Simulation summary

* ordered BaSrSn$_{0.5}$Ge$_{0.5}$S$_4$ (space group Pm, no. 6): GGA-PBEsol mean atomic volume 26.7 A^3/atom
* TiPd$_7$ (space group Fm$\bar{3}$m, no. 225), +3% biaxial strain in the (001) plane, other dimensions held: r²SCAN minimum optical phonon frequency ω$_{min}$ at the Γ point (imaginary modes negative) -47.05 cm⁻¹
* Sc$_2$Co$_2$In (space group Immm, no. 71): r²SCAN NN Co–Co separation 2.21 Å, first-neighbor distance r(Co–In) 2.65 Å, first-neighbor distance r(Sc–Co) 2.70 Å
* ordered Mg$_{0.75}$Zn$_{0.25}$O (space group Cmmm, no. 65), +2% biaxial strain in the (001) plane: GGA-PBEsol strain energy 7.953 meV per atom, average in-plane stress (tensile positive) 6.865 GPa
* Ba$_2$AgSe$_3$ (space group Cmcm, no. 63): r²SCAN+rVV10 mean imaginary part of the interband dielectric function from 800 to 2500 nm 8.7
* SrTcO$_4$F (space group C2/m, no. 12): HSE computed energy band gap 4.65 eV
* AgSc$_3$As$_2$Se$_2$ (space group P$\bar{4}$m2, no. 115): HSE enthalpy of formation -1.13 eV per atom
* K$_3$MnO$_3$Se (space group R3c, no. 161): r²SCAN linear pressure coefficient of E$_g$ 9.9 meV/GPa, computed bandgap volume deformation potential α$_V$ -0.27 eV, computed dE_g^dir/d ln V -0.29 eV, logarithmic derivative of the magnetic moment with respect to volume 0.07, hydrostatic bulk modulus 27.6 GPa
* Y$_3$Ir$_2$Pd (space group Cmmm, no. 65): HSE electronic DOS in a window of about ±0.4 eV centered on the Fermi energy 0.339 states/eV per atom, G$_{VRH}$ 48.52 GPa, VRH Young's modulus 128.6 GPa, ν$_H$ 0.325
* AgGaGeS$_4$ (space group I$\bar{4}$, no. 82), $\mathrm{V_{Ag}}$ defect: r²SCAN with HSE06 band edges (remark: further charges may be stable) E(0/-) - E$_{VBM}$ 0.47 eV, E$_{CBM}$ - E(0/-) 2.60 eV
* CsB$_3$H$_8$ (space group Cmcm, no. 63), neutral $\mathrm{V_{Cs}}$ defect, 72-atom cell: r²SCAN total magnetic moment per cell 1 μ_B, largest atomic spin magnetic moment 0.076 μ_B
* C$_{28}$H$_{22}$Cl$_2$CuN$_6$O$_2$S$_2$ (space group P$\bar{1}$, no. 2): r²SCAN+rVV10 electric field gradient V$_{zz}$ at Cl 13.9 ×10²¹ V/m², chlorine electric field gradient (EFG) asymmetry parameter 0.20, absolute value of eQV_zz/h at the chlorine nucleus 27.4 MHz, highest-frequency Cl NQR line 13.8 MHz
* MnSnSe$_3$ (space group P2$_1$/m, no. 11): r²SCAN+rVV10 area-normalized exfoliation energy 18.5 meV Å⁻², energy of exfoliation 47 meV per atom, exfoliation energy from a more stable stacking 19.9 meV Å⁻², single-layer electronic density of states at the Fermi energy 0.27 per eV per atom, band overlap energy of an isolated layer 0.41 eV
* ordered In$_{0.8}$Ga$_{0.2}$As$_{0.4}$Sb$_{0.6}$ (space group Imm2, no. 44), (100) surface plane, 6.7 Å film: HSE computed energy band gap 0.70 eV
* Mg$_5$Au$_2$Bi$_2$ (space group Cmce, no. 64): r²SCAN reflectance at a wavelength of 450 nm 69 %, reflectance at a wavelength of 550 nm 71 %, reflectance at a wavelength of 633 nm 67 %, reflectance at a wavelength of 650 nm 67 %
* BaAu2Sn4 (space group P42/mnm): r²SCAN ratio of absorption cross-section to particle volume for a small sphere suspended in water at wavelengths of 400 to 700 nm 12 μm²/μm³, ratio of absorption cross-section to particle volume for a small sphere suspended in water at wavelengths of 700 to 1350 nm 3.5 μm²/μm³
* Nb$_6$RhGa (space group Pm$\bar{3}$, no. 200): BLYP electronic DOS in a window of about ±0.2 eV centered on the Fermi energy 1.222 states/eV per atom
* CsNa$_2$As (space group R$\bar{3}$m, no. 166): PBEsol+D3 (remark: doubtful: the gap is so narrow that the bands may be inverted) electron band mass 0.06 m_e
* Rb$_2$Sn$_2$S$_3$ (space group I2$_1$3, no. 199): r²SCAN+rVV10 ρ 3.41 g cm⁻³, ΔE vs. competing phases 60 meV per atom, cohesion energy 3.45 eV per atom
* B2 MnNi: r²SCAN with spin-orbit coupling in second variation orbital moment m$_L$ of the most magnetic atom calculated with r²SCAN 0.007 μ_B
* ZrCuSn$_2$ (space group P4/nmm, no. 129): r²SCAN bare Drude plasma energy 4.41 eV, lowest principal unscreened plasma frequency 3.58 eV, lowest plasmon energy 15.31 eV, solar absorptivity of the opaque material 44 %, luminous transmittance T$_{lum}$ for a 10 nm thin film 19 %, width of the hyperbolic region 0.00 eV
* Na2SmTbSe4 (space group P2/m): r²SCAN+rVV10 effective electron mass at 4° to the ab-plane normal 0.67 m_e, m$_e$* perpendicular to that axis 0.46 m_e
* Sc4AuSnO (space group Cmcm): r²SCAN number of 5p electrons per tin atom in filled states 3.5, band center ε_5p − E$_F$ of occupied Sn states -2.29 eV, number of 2p electrons per oxygen atom in filled states 4.9, band center ε_2p − E$_F$ of occupied O states -6.49 eV
* defect spinel Zn$_2$Ti$_3$O$_8$, (210) surface plane, terminated by O over Zn and TiO$_3$, from the bulk band edges: r²SCAN E$_{vac}$ − E$_{CBM}$ 4.49 eV
* AuGaSSe (space group I2$_1$2$_1$2$_1$, no. 24), on the lattice of AgGaSSe: SevenNet-0 (machine-learned potential) minimum optical phonon frequency ω$_{min}$ at the Γ point (imaginary modes negative) -29.59 cm⁻¹
* beta′-TaRu, at 12 GPa: r²SCAN electronic DOS in a window of about ±0.2 eV centered on the Fermi energy 0.896 states/eV per atom, average Fermi velocity 5.332 10⁵ m/s
* LiCa2NpO6 (space group R3): r²SCAN shifted to the HSE06 gap + spin-orbit coupling zero-frequency electronic refractive index 2.01, clamped-ion dielectric permittivity ε(∞) 4.04, index of refraction at 589 nm 2.08, optical birefringence (λ → ∞) 0.040, birefringence at 589 nm 0.047, constringence 17
* IrIn$_2$ (space group I4/mcm, no. 140), (100) surface plane, 12.8 Å film: DFT-LDA electronic DOS in a window of about ±0.2 eV centered on the Fermi energy 0.535 states/eV per atom
* Sc$_6$Os$_7$Al$_{16}$ (space group Fm$\bar{3}$m, no. 225), (100) surface plane: r²SCAN r2SCAN energy change on adsorption of CH$_4$ without dissociation -0.21 eV
* NiPt$_2$Se$_3$ (space group P4$_2$/mbc, no. 135): r²SCAN magnetic moment 0.00 μB per atom
* MnTiVSe$_4$ (space group Cm, no. 8): r²SCAN+U and PBEsol+U ε$_s$ 33.5
* FeB-type ThSi: PBEsol + spin-orbit coupling resistivity ρ at 300 K 75.0 micro-ohm cm